First-principles data

According to r2SCAN, Sr2SnF8 (Cm) has an electron effective mass at 4° from the c axis of 0.65 m0, an effective mass of conduction electrons along a direction inclined 4° to the reciprocal lattice vector a* of 0.85 m0 and an effective mass of electrons along the crystallographic b axis of 1.2 m0.
At the r2SCAN level, AcUPO2 (Cmcm) shows an electron effective mass m_e* along the a direction of 0.25 m0 and a conduction-band effective mass along c of 0.92 m0.
According to r2SCAN, BaMg2MnH8 (P42/mmc) has an effective mass of electrons in the (001) plane of 2.0 m0 and a conduction-band effective mass along c of 3.5 m0.
According to r2SCAN+rVV10, C13H22O2 (Cc) has an electron effective mass at 4° from the a axis of 5.4 m0, an effective mass of electrons along the crystallographic b axis of 5.6 m0 and a m_e* at 4° from the ab-plane normal of 23 m0.
At the r2SCAN+rVV10 level, C9H12O5 (P-1) shows an effective electron mass at 2° to the [011] direction of 1.8 m0 and an effective electron mass at 21° to the [110] direction of 25 m0.